DFT results

Task: estimate the DFT-r2SCAN result for BaSrHfZrO6 in F-43m.
Answer: energy above the hull (EAH) 26 meV per atom, atomization energy per atom 6.89 eV atom⁻¹, theoretical density 6.80 g cm⁻³ and formation energy per atom including spin-orbit coupling -3.597 eV atom⁻¹

Q: What does r2SCAN+rVV10 give for Cs2AuPS4 in Pbcm?
A: The electron effective mass along [001] is 0.32 m_0, the m_e* along b is 1.7 m_0 and the electron effective mass m_e* along the a direction is 2.4 m_0.

Q: What does r2SCAN+rVV10 give for Ba3ScP3 in Pnma?
A: The energy above the hull (EAH) is 0.0 meV per atom, the atomization energy per atom is 4.47 eV atom⁻¹ and the theoretical density is 4.14 g cm⁻³.

Task: estimate the DFT-HSE06 result for AgMnI4 in I-4.
Answer: largest unsigned sphere-projected magnetic moment among manganese sites 4.43 μB and largest unsigned sphere-projected magnetic moment among iodine sites 0.11 μB

Q: What does DFT-HSE06 give for Ta3WCo2 in Fmm2?
A: The lowest zone-center optical phonon frequency (negative if imaginary) is 83.43 1/cm.

Q: What does r2SCAN+rVV10 give for FeCrO2(OH)2 in R3m?
A: The theoretical density is 4.07 g cm⁻³, the decomposition energy ΔE_d (compound minus competing phases) is 51 meV per atom and the atomization energy per atom is 4.78 eV atom⁻¹.

Q: What does DFT-r2SCAN give for Ta4Fe2C in Fd-3m?
A: The total magnetic moment per atom is 0.0 Bohr magnetons per atom.

Task: estimate the DFT-HSE06 result for PdPtAuIn in Pmmm.
Answer: theoretical electronic band gap E_g with SOC included 0.00 eV

Q: What does DFT-r2SCAN give for CeNpSbN2 in I4mm?
A: The Fermi-level density of states g(E_F) in the presence of SOC is 0.72 per eV per atom.

Q: What does r2SCAN+rVV10 give for BaSrCdSb2 in Cmc21?
A: The effective mass of electrons is 0.30 m_0.

Task: estimate the r2SCAN+rVV10 result for BaSr2Te3 in P-3m1 (for T = 300 K).
Answer: cubic anharmonicity of the forces at classical thermal amplitudes as a percentage of the harmonic term 21, four-phonon percentage of the total scattering rate of heat-carrying phonons 15 and Wigner coherence term as a percentage of total κ_L 2

Q: What does HSE06+D3(BJ) give for a sheet of Hf3TiTe8 in R-3m (3 layers)?
A: The theoretical band-gap energy is 0.0 eV.

Q: What does DFT-HSE06 give for Mg2CuAlSe4 in I-42m ((100) plane strained biaxially by +3%)?
A: The average volume per atom is 25 Å³ per atom.

Q: What does DFT-r2SCAN give for the (101) surface of Ni4PdAlP in P4/mmm (ending in half a plane of Pd over Ni)?
A: The mean of the two principal surface stresses (tension positive) is 1.7 N/m.

Task: estimate the DFT-HSE06 result for Li4MoO5 in P-1.
Answer: theoretical E_g^dir 4.25 eV and theoretical electronic band gap E_g with SOC included 4.20 eV

Task: estimate the r2SCAN+rVV10 result for Ir(001) on a MoB2(10−14) substrate.
Answer: interfacial cleavage energy 5.01 J/m², work of adhesion (capped at twice the metal surface energy) 5.01 J/m², contact angle 66 deg and interfacial distance 1.67 angstrom

Q: What does DFT-r2SCAN give for ZrNi5P in P4/mmm?
A: The EFG V_zz (Zr) is 1.11 ×10²¹ V/m², the quadrupole asymmetry parameter for zirconium is 0.00, the absolute value of the nuclear quadrupole coupling constant of zirconium is 4.73 MHz, the highest Zr NQR frequency is 1.42 MHz, the EFG V_zz (P) is 3.56 ×10²¹ V/m² and the quadrupole asymmetry parameter for phosphorus is 0.00.

Q: What does r2SCAN+D3(BJ)-ATM give for Zr2Pt2GaBi in I-42d ((110) plane strained biaxially by +2%)?
A: The theoretical band-gap energy is 0.9 eV.

Q: What does r2SCAN shifted to the HSE06 gap give for zinc fluosilicate in R-3?
A: The direct absorption edge (α = 1 μm⁻¹) is 9.36 eV, the theoretical offset of the absorption onset above the band gap is 0.75 eV, the direct absorption edge (α = 10 μm⁻¹) is 9.84 eV, the direct absorption coefficient at 589 nm is 0.00 per μm and the maximum theoretical PV efficiency for a 0.5-micrometer-thick absorber (direct absorption only) is 0.0 %.

Task: estimate the DFT-r2SCAN result for Mg2Ga7Al2 in P-1.
Answer: ρλ figure of merit along the worst transport axis 18.1 ×10⁻¹⁶ Ω m²

Q: What does DFT (LDA) give for TiCoPtCu in F-43m?
A: The theoretical band-gap energy is 0.0 eV.

Task: estimate the r2SCAN+SOC result for Tl2(SeH)I in P21/m.
Answer: spin splitting of the valence band 0.00 meV, spin-splitting parameter α of the valence band 0.00 eV Å, conduction band spin-splitting energy 0.00 meV and SOC-induced spin-splitting parameter α (conduction band) 0.00 eV Å

Q: What does r2SCAN+D4 give for α-zinc molybdenum oxide?
A: The static dielectric constant ε_0 is 8.
Experiment gives it a static permittivity of 8.67 (ceramic, microwave frequency).

Q: What does r2SCAN+SOC give for KTlO in C2/m?
A: The intrinsic S at T = 900 K (DOS scattering model) is -829 μV K⁻¹.